DFT results

Q: What does r2SCAN meta-GGA give for Sr2PdCu4Ga3 in P-4m2?
A: The distance to the convex hull is 93 meV/atom, the atomisation energy per atom is 3.48 eV/atom, the N(E_F) is 0.43 per eV per atom, the bare Sommerfeld coefficient is 10.1 mJ/(mol K²) and the ρ is 6.63 g/cm³.

Q: What does r2SCAN+rVV10 give for amorphous Si69H20N11 at 2.355 g/cm³ (remark: a learned potential made the glass)?
A: The lattice vibrational entropy at room temperature is 1.88 k_B per atom and the energy of zero-point motion is 101 meV/atom.

Q: What does PBEsol+DMFT give for DyRu2BP in Cmcm (-1.5% biaxial strain in the (001) plane)?
A: The electronic heat capacity coefficient is 5.200 mJ/(mol K²).

Task: estimate the r2SCAN meta-GGA result for triclinic magnesium pyroborate (Mg2B2O5).
Answer: lattice vibrational entropy at 50 K 2.7 J/(mol K), lattice vibrational entropy at 100 K 17.1 J/(mol K), lattice vibrational entropy at 200 K 64.8 J/(mol K), lattice vibrational entropy at 298 K 111.6 J/(mol K), lattice vibrational entropy at 600 K 225.9 J/(mol K) and lattice vibrational entropy at 1000 K 327.6 J/(mol K)

Q: What does r2SCAN meta-GGA give for TiTa5Sn2 in P-4m2?
A: The distance to the convex hull is 52 meV/atom, the atomisation energy per atom is 6.48 eV/atom, the N(E_F) is 1.11 per eV per atom, the bare Sommerfeld coefficient is 20.88 mJ/(mol K²), the ρ is 13.39 g/cm³ and the formation energy with SOC is -0.115 eV/atom.

Task: estimate the PET-OMAD-S (machine-learned potential) result for TiGa3N4 in Pm-3m.
Answer: isotropically averaged linear thermal expansion coefficient (TEC) at room temperature 12.68 ppm/°C, macroscopic Grüneisen parameter at room temperature 2.674, C_p at room temperature 163.28 J/(mol K) and S at 298.15 K 149.44 J/(mol K)

Q: What does r2SCAN meta-GGA give for cotunnite-type barium hydride (BaH2)?
A: The frequency of the lowest Γ-point optical mode (negative values denote imaginary frequencies) is 58.82 1/cm, the isotropically averaged linear thermal expansion coefficient (TEC) at room temperature is 14.73 ppm/°C, the macroscopic Grüneisen parameter at room temperature is 0.999, the C_p at room temperature is 46.23 J/(mol K) and the S at 298.15 K is 57.39 J/(mol K).
When BaH2 (Pnma) is measured, the heat capacity is 46 J/(mol K) (298 K) and the standard entropy is 63 J/(mol K) (orthorhombic).

Task: estimate the r2SCAN meta-GGA result for ordered YGaGe0.5Si0.5 in Amm2.
Answer: distance to the convex hull 98 meV/atom, atomisation energy per atom 4.38 eV/atom, N(E_F) 0.29 per eV per atom, bare Sommerfeld coefficient 2.04 mJ/(mol K²) and ρ 5.77 g/cm³

Task: estimate the r2SCAN+rVV10 result for melt-quenched amorphous Si0.871C0.054N0.075:H (7 at.% H, 2.258 g/cm3) (remark: a learned potential made the glass).
Answer: lattice vibrational entropy at room temperature 2.14 k_B per atom and energy of zero-point motion 77.9 meV/atom

Task: estimate the r2SCAN meta-GGA result for TiVMoRh in P4mm.
Answer: distance to the convex hull 66 meV/atom, atomisation energy per atom 5.53 eV/atom, N(E_F) 0.39 per eV per atom, bare Sommerfeld coefficient 3.68 mJ/(mol K²) and ρ 8.50 g/cm³

Task: estimate the PBEsol+DMFT result for Ti3ZrO in Pm-3m.
Answer: electronic heat capacity coefficient 9.975 mJ/(mol K²)

Task: estimate the r2SCAN+rVV10 result for melt-quenched amorphous Zn21.7Ge11.6W5.4O61.2 (remark: a learned potential made the glass).
Answer: lattice vibrational entropy at room temperature 2.59 k_B per atom and energy of zero-point motion 69.1 meV/atom

Task: estimate the PBEsol+DMFT result for a (11-20)-oriented CoNi2Cu surface in R-3m (3.7 Å thick layer).
Answer: electronic heat capacity coefficient 146.56 mJ/(mol K²)

Task: estimate the r2SCAN meta-GGA result for Pd2CuAg5 in Pbam.
Answer: distance to the convex hull 40 meV/atom, atomisation energy per atom 3.35 eV/atom, N(E_F) 0.31 per eV per atom, bare Sommerfeld coefficient 5.92 mJ/(mol K²) and ρ 10.63 g/cm³

Q: What does r2SCAN meta-GGA give for WCrCoIr in Pmmm?
A: The distance to the convex hull is 143 meV/atom, the atomisation energy per atom is 5.83 eV/atom, the N(E_F) is 0.76 per eV per atom, the bare Sommerfeld coefficient is 7.20 mJ/(mol K²), the ρ is 15.37 g/cm³ and the formation energy with SOC is -0.008 eV/atom.

Task: estimate the r2SCAN+rVV10 result for La4Te7 in P-42m.
Answer: distance to the convex hull 19 meV/atom, atomisation energy per atom 4.87 eV/atom, N(E_F) 0.14 per eV per atom, bare Sommerfeld coefficient 3.7 mJ/(mol K²), ρ 6.52 g/cm³ and formation energy with SOC -1.732 eV/atom

Task: estimate the PBEsol+DMFT result for CaCo2O6 in P-31m (+2.25% uniaxial strain parallel to [11-20]).
Answer: electronic heat capacity coefficient 88.641 mJ/(mol K²)

Q: What does PBEsol+DMFT give for NbSnTe3Se in Pm?
A: The electronic heat capacity coefficient is 5.598 mJ/(mol K²).

Q: What does r2SCAN meta-GGA give for Ti2AlC in R3m?
A: The electron–phonon coupling constant λ is 0.16, the percentage of the electron-phonon coupling constant λ from the three lowest branches is 32 %, the SC transition temperature (Tc) is 0.00 K, the T_c^aniso is 0.00 K, the electronic specific heat coefficient γ including electron-phonon enhancement is 3.2 mJ/(K² mol of formula units) and the density of states at the Fermi level for both spins is 0.29 per eV per atom.
In the lab, Ti2AlC (MAX phase, P63/mmc) shows a Sommerfeld coefficient of 4.6 mJ/(mol K²) (low-temperature heat capacity).

Task: estimate the r2SCAN meta-GGA result for YMgCuAu in F-43m.
Answer: distance to the convex hull 74 meV/atom, atomisation energy per atom 3.78 eV/atom, N(E_F) 0.55 per eV per atom, bare Sommerfeld coefficient 5.20 mJ/(mol K²), ρ 8.00 g/cm³ and formation energy with SOC -0.509 eV/atom

Q: What does r2SCAN+rVV10 give for La3GeSe6 in Cmc21?
A: The distance to the convex hull is 91 meV/atom, the atomisation energy per atom is 5.06 eV/atom, the N(E_F) is 0.38 per eV per atom, the bare Sommerfeld coefficient is 8.9 mJ/(mol K²) and the ρ is 5.40 g/cm³.

Q: What does r2SCAN+rVV10 give for BaZn2Bi2 in Pnma?
A: The distance to the convex hull is 17 meV/atom, the atomisation energy per atom is 2.63 eV/atom, the N(E_F) is 0.02 per eV per atom, the bare Sommerfeld coefficient is 0.25 mJ/(mol K²), the ρ is 7.83 g/cm³ and the formation energy with SOC is -0.472 eV/atom.

Q: What does a learned potential, harmonic, on a structure that the potential relaxed and DFT didn't give for Au in Fm-3m?
A: The vibrational entropy at 298 K by a learned potential is 46.3 J/(mol K).
When Au (Fm-3m) is measured, the standard entropy is 11.32 cal/(mol K) (fcc).

Q: What does r2SCAN, harmonic, at constant volume give for Y3AlN in Pm-3m?
A: The harmonic heat capacity at 298 K by r2SCAN is 112.5 J/(mol K).

Q: What does a learned potential, harmonic, at constant volume, without any electrons' part, on a structure that the potential relaxed and DFT didn't give for Ca2Ti3O8 in C2/m?
A: The harmonic heat capacity at 298 K by a learned potential is 240 J/(mol K).

Task: estimate the PET-OMat, harmonic, at constant volume, on a structure that the potential relaxed and DFT didn't result for Zn3NiTe5 in P3.
Answer: harmonic heat capacity at 298 K by a learned potential 216.9 J/(mol K)

Q: What does r2SCAN meta-GGA give for SrPdIn3 in I4mm?
A: The distance to the convex hull is 27 meV/atom, the atomisation energy per atom is 3.21 eV/atom, the N(E_F) is 0.43 per eV per atom, the bare Sommerfeld coefficient is 5.00 mJ/(mol K²) and the ρ is 6.95 g/cm³.

Task: estimate the r2SCAN meta-GGA result for MgZr2S4 in P2/m.
Answer: distance to the convex hull 74 meV/atom, atomisation energy per atom 5.30 eV/atom, N(E_F) 0.36 per eV per atom, bare Sommerfeld coefficient 5.88 mJ/(mol K²) and ρ 3.94 g/cm³

Q: What does r2SCAN meta-GGA give for MnRhZn2 in Fm-3m?
A: The distance to the convex hull is 0.0 meV/atom, the atomisation energy per atom is 3.27 eV/atom, the N(E_F) is 0.28 per eV per atom, the bare Sommerfeld coefficient is 2.64 mJ/(mol K²) and the ρ is 8.80 g/cm³.

Task: estimate the r2SCAN meta-GGA result for La2Cu4AuGa3 in P-4m2.
Answer: distance to the convex hull 65 meV/atom, atomisation energy per atom 3.99 eV/atom, N(E_F) 0.57 per eV per atom, bare Sommerfeld coefficient 13.4 mJ/(mol K²), ρ 8.35 g/cm³ and formation energy with SOC -0.457 eV/atom

Task: estimate the r2SCAN+rVV10 result for minyulite (KAl2(PO4)2F·4H2O).
Answer: lattice vibrational entropy at 50 K 18 J/(mol K), lattice vibrational entropy at 100 K 70 J/(mol K), lattice vibrational entropy at 200 K 200 J/(mol K), lattice vibrational entropy at 298 K 320 J/(mol K), lattice vibrational entropy at 600 K 611 J/(mol K) and lattice vibrational entropy at 1000 K 876 J/(mol K)

Task: estimate the r2SCAN+rVV10 result for GaV4Te8 in F-43m.
Answer: distance to the convex hull 14 meV/atom, atomisation energy per atom 3.82 eV/atom, N(E_F) 0.09 per eV per atom, bare Sommerfeld coefficient 2.7 mJ/(mol K²), ρ 6.32 g/cm³ and formation energy with SOC -0.520 eV/atom